formula	symmetry	system	lab value	functional	remark	E_f [eV atom⁻¹]
Zr₂VSi₂Ge	No. 65	-	-	N12	-	-0.62
V8Ir	I4/mmm	-	-	vdW-DF-C09	doubtful: it includes the strain energy of another functional's geometry	-0.24
tetragonal thallium monoselenide	-	r2SCAN+rVV10 optimized structure	formation enthalpy = -14.65 kcal/mol, or -0.3176 eV/atom (298 K)	RPA	-	-0.36
Ta₄ZnC₃	No. 194	-	-	r²SCAN	-	-0.60